Computed values

| Crystal | Symmetry | Functional | Result |
|---|---|---|---|
| NiCoTeO6 | P4_2nm | PBEsol+U | piezoelectric stress coefficient e33 maximized over crystal orientation 0.09 C/m2; maximum longitudinal piezoelectric strain constant 0.5 pC/N; max. piezo charge constant d (shear mode) 1.4 pC/N; unsigned hydrostatic piezo coefficient dh 0.2 pC/N; largest longitudinal piezoelectric voltage constant 2.6 mV m/N; maximum piezoelectric coupling k² for the thickness mode 0.0 % |
| SrIr2P2 | P3221 | r²SCAN | piezoelectric stress coefficient e33 maximized over crystal orientation 0.99 C/m2; maximum longitudinal piezoelectric strain constant 13.0 pC/N; max. piezo charge constant d (shear mode) 27.1 pC/N; unsigned hydrostatic piezo coefficient dh 0.0 pC/N; largest longitudinal piezoelectric voltage constant 32.6 mV m/N; maximum piezoelectric coupling k² for the thickness mode 1.3 % |
| CsMoO2(NO3)3 | C2 | r²SCAN | piezoelectric stress coefficient e33 maximized over crystal orientation 0.07 C/m2; highest electromechanical coupling k² in the thickness-shear mode 0.1 %; highest transverse thin-film piezoelectric coefficient e31,f 0.07 C/m2; largest energy harvesting figure of merit e31,f²/ε 0.13 GPa |
| melilite-type Ca2CoSi2O7 | - | r²SCAN+U and HSE06 | piezoelectric stress coefficient e33 maximized over crystal orientation 0.09 C/m2; maximum longitudinal piezoelectric strain constant 2.3 pC/N; max. piezo charge constant d (shear mode) 7.0 pC/N; unsigned hydrostatic piezo coefficient dh 0.0 pC/N; largest longitudinal piezoelectric voltage constant 23.5 mV m/N; maximum piezoelectric coupling k² for the thickness mode 0.0 % |
| Zn2MnTe3 | Cc | r²SCAN+rVV10 and PBEsol+U | piezoelectric stress coefficient e33 maximized over crystal orientation 0.04 C/m2; maximum longitudinal piezoelectric strain constant 0.8 pC/N; max. piezo charge constant d (shear mode) 1.8 pC/N; unsigned hydrostatic piezo coefficient dh 0.1 pC/N; largest longitudinal piezoelectric voltage constant 8.9 mV m/N; maximum piezoelectric coupling k² for the thickness mode 0.0 % |
| Sr3Ga3Ge2TaO14 | P321 | r²SCAN | piezoelectric stress coefficient e33 maximized over crystal orientation 0.36 C/m2; maximum longitudinal piezoelectric strain constant 4.4 pC/N; max. piezo charge constant d (shear mode) 8.8 pC/N; unsigned hydrostatic piezo coefficient dh 0.0 pC/N; largest longitudinal piezoelectric voltage constant 41.8 mV m/N; maximum piezoelectric coupling k² for the thickness mode 0.8 % |
| BiB2O4F | P3_2 | r²SCAN | piezoelectric stress coefficient e33 maximized over crystal orientation 1.33 C/m2; maximum longitudinal piezoelectric strain constant 5.8 pC/N; max. piezo charge constant d (shear mode) 8.5 pC/N; unsigned hydrostatic piezo coefficient dh 7.0 pC/N; largest longitudinal piezoelectric voltage constant 48.7 mV m/N; maximum piezoelectric coupling k² for the thickness mode 6.9 % |
| TiV7O12 | P1 | r²SCAN+U and HSE06 | piezoelectric stress coefficient e33 maximized over crystal orientation 1.33 C/m2; maximum longitudinal piezoelectric strain constant 6.1 pC/N; max. piezo charge constant d (shear mode) 14.2 pC/N; unsigned hydrostatic piezo coefficient dh 2.2 pC/N; largest longitudinal piezoelectric voltage constant 28.0 mV m/N; maximum piezoelectric coupling k² for the thickness mode 1.9 % |
| Mg2HgZnS4 | I-42m | r²SCAN | piezoelectric stress coefficient e33 maximized over crystal orientation 0.36 C/m2; maximum longitudinal piezoelectric strain constant 5.6 pC/N; max. piezo charge constant d (shear mode) 10.1 pC/N; unsigned hydrostatic piezo coefficient dh 0.0 pC/N; largest longitudinal piezoelectric voltage constant 65.8 mV m/N; maximum piezoelectric coupling k² for the thickness mode 1.5 % |
| pharmacolite (CaHAsO4·2H2O) | - | r²SCAN+rVV10 and r²SCAN | piezoelectric stress coefficient e33 maximized over crystal orientation 0.37 C/m2; maximum longitudinal piezoelectric strain constant 5.7 pC/N; max. piezo charge constant d (shear mode) 8.3 pC/N; unsigned hydrostatic piezo coefficient dh 2.8 pC/N; largest longitudinal piezoelectric voltage constant 98.2 mV m/N; maximum piezoelectric coupling k² for the thickness mode 3.0 % |
| CaLaAsSe | R3m | r²SCAN+rVV10 and r²SCAN | piezoelectric stress coefficient e33 maximized over crystal orientation 0.11 C/m2; maximum longitudinal piezoelectric strain constant 1.1 pC/N; max. piezo charge constant d (shear mode) 2.4 pC/N; unsigned hydrostatic piezo coefficient dh 0.5 pC/N; largest longitudinal piezoelectric voltage constant 6.8 mV m/N; maximum piezoelectric coupling k² for the thickness mode 0.1 % |
| Tm(HCO2)3 | R3m | r²SCAN | piezoelectric stress coefficient e33 maximized over crystal orientation 0.33 C/m2; maximum longitudinal piezoelectric strain constant 4.3 pC/N; max. piezo charge constant d (shear mode) 8.5 pC/N; unsigned hydrostatic piezo coefficient dh 1.5 pC/N; largest longitudinal piezoelectric voltage constant 61.7 mV m/N; maximum piezoelectric coupling k² for the thickness mode 1.1 % |